formula; symmetry; method; energy separation between the two highest valence bands [eV]
C2H7AgN6O; P21/c; r2SCAN+rVV10; 0.00